First-principles data

Calculations on PbCd3Te4 [P-43m] with PBEsol+D3(BJ) yield a ΔHf of -0.16 eV/atom.

Calculations on Ta2ZrMoSi2 [Fmm2] with vdW-DF-cx (remark: doubtful: it includes the strain energy of another functional's geometry) yield a ΔHf of -0.54 eV/atom.